DFT results

* PtNi2Co (No. 25): DFT-r2SCAN μ_0M_s 0.95 T, spin polarization at the Fermi level -70 %
* V6WCr5 (Cmmm): DFT-r2SCAN μ_0M_s 0.22 T, spin polarization at the Fermi level -31 %
* Zn2Cu2La3Si4 (No. 71): DFT-r2SCAN μ_0M_s 0.026 T, spin polarization at the Fermi level 2 %
* AmCuCs2Cl6 (No. 225): r²SCAN+rVV10 μ_0M_s 0.25 T, spin polarization at the Fermi level 100 %
* Fe4YLa (No. 216): DFT-r2SCAN μ_0M_s 0.91 T, spin polarization at the Fermi level -78 %
* KMgS2O8 (No. 2): DFT-r2SCAN μ_0M_s 0.071 T
* Pt7Rh5 (No. 2): DFT-r2SCAN μ_0M_s 0.40 T, spin polarization at the Fermi level 21 %
* CoLiNa3TeO6 (No. 5): r²SCAN+U μ_0M_s 0.27 T